Simulation summary

Within DFT-r2SCAN, the (110) surface of YZrFe4 (F-43m) (slab: large) is found to have an E$_{ad}$ of C using r²SCAN of 0.83 eV, an E$_{ad}$ of O using r²SCAN of -2.90 eV and a r2SCAN adsorption energy of C relative to that of O of 3.733 eV.